Simulation summary

## HfN (100) contact to monolayer WS2
r2SCAN+rVV10 with HSE06 band edges results
remark: this method failed a lab check: a barrier's change between two contacts, against spectra
φBn: 0.259 eV
φBp: 1.81 eV

## MgUF6 (Fm-3m)
HSE06 results
max abs(m) in U atomic spheres: 1.67 μ_B